DFT results

- WNiB2 (Pnma): HSE06, intrinsic part, bands filled at 300 K σSH (HSE06) -885 ħ/e S/cm, unconventional spin Hall conductivity (HSE06, spin polarisation along the spin flow) 153 ħ/e S/cm